Computed values

| Formula | Space group | Functional | Isotropic Eliashberg Tc (r2SCAN) [K] |
|---|---|---|---|
| BaNb6S8 | P-6 | isotropic Eliashberg theory in r2SCAN | 0.0 |